B3LYP predicts that Pb$_{7}$CrZr$_{8}$O$_{24}$ (space group P1) (remark: the magnetic order is undecided) has a net magnetic moment of 4.0 μB per formula unit.

LDA predicts that MgMn$_{5}$Se$_{6}$ (space group P$\bar{6}$2m) (remark: another spin order may be lower) has a magnetic moment of 24.15 μB/formula unit.

WC gives FeCoSn$_{4}$ (space group I422) (remark: other calculations of this phase find no net moment) a magnetic moment per formula unit of 0.93 μB.

r²SCAN+rVV10 predicts that LaGaTe2 (space group R-3m) has a total spin moment of 0.00 μB per formula unit.